Simulation summary

At the r2SCAN with HSE06 band edges level, F replacing O (F_O) in TaNdNaKO₅ [P4/nmm, tetragonal] (8j site at (0.02, 0.02, 0.67)) (remark: further charges may be stable; 4f levels left out) shows a (+/0) defect level above the top of the valence band of 4.38 eV and a (+/0) defect level below the bottom of the conduction band of 0.59 eV.
According to HSE06 hybrid DFT, a Si–vacancy defect pair (Si_B–V_B) in c-boron nitride has a (+/0) defect level above the top of the valence band of 1.13 eV, a (+/0) defect level below the bottom of the conduction band of 4.66 eV, a (0/-) defect level above the top of the valence band of 2.12 eV, a (0/-) defect level below the bottom of the conduction band of 3.67 eV, a (-/2-) defect level above the top of the valence band of 3.02 eV and a (-/2-) defect level below the bottom of the conduction band of 2.77 eV.